Calculated properties

We ran r²SCAN on Ba2Mg3InGe4 in P-4m2 and found that its real part of the dielectric function at 633 nm is 12 and its ε2 at 633 nm is 16. We ran r²SCAN on Ca3GeN in Pm-3m and found that its real part of the dielectric function at 633 nm is 2.6 and its ε2 at 633 nm is 2.0. We ran r²SCAN on ordered Hf0.5Zr1.5CTe in P3m1, no. 156 and found that its real part of the dielectric function at 633 nm is 0.17 and its ε2 at 633 nm is 13. We ran r²SCAN on Sr3Si5 in P-62m, no. 189 and found that its real part of the dielectric function at 633 nm is 11 and its ε2 at 633 nm is 13. When CaMg2Pt2 in P4/mbm is calculated with r²SCAN, the real part of the dielectric function at 633 nm is -7.1 and the ε2 at 633 nm is 13. We ran r2SCAN+rVV10 on SrYSb in I4/mmm, no. 139 and found that its real part of the dielectric function at 633 nm is 7.1 and its ε2 at 633 nm is 3.8. When Hf2VPtN in P4/mmm is calculated with r²SCAN, the real part of the dielectric function at 633 nm is 6.6 and the ε2 at 633 nm is 20. When Mg3In3Sn in P63/m, no. 176 is calculated with r²SCAN, the real part of the dielectric function at 633 nm is -41 and the ε2 at 633 nm is 16. When VRh6Ir in P4/mmm, no. 123 is calculated with r²SCAN, the real part of the dielectric function at 633 nm is -27 and the ε2 at 633 nm is 47. When TiW in Amm2, no. 38 is calculated with r²SCAN, the real part of the dielectric function at 633 nm is -2.9 and the ε2 at 633 nm is 18. We ran r2SCAN+rVV10 on BaGa2Sb2 in R-3m and found that its real part of the dielectric function at 633 nm is 16 and its ε2 at 633 nm is 15. We ran r²SCAN on LiTbGe in P-62m and found that its real part of the dielectric function at 633 nm is 11 and its ε2 at 633 nm is 22. We ran r²SCAN on La3NiC4 in C2/m and found that its real part of the dielectric function at 633 nm is -4.5 and its ε2 at 633 nm is 9.7. We ran r²SCAN on Co2Ni in Cmcm, no. 63 and found that its real part of the dielectric function at 633 nm is -12 and its ε2 at 633 nm is 35. We ran r²SCAN on MgIr2Si in P4/mmm, no. 123 and found that its ε2 at 633 nm is 11. We ran r²SCAN on YFeNi4 in P-6m2, no. 187 and found that its real part of the dielectric function at 633 nm is -6.6 and its ε2 at 633 nm is 24.